We ran r2SCAN on monoclinic Mg$_{2}$Cd [#15] and found that its average distance from the Cd site to its 10 nearest neighbors is 3.099 angstrom.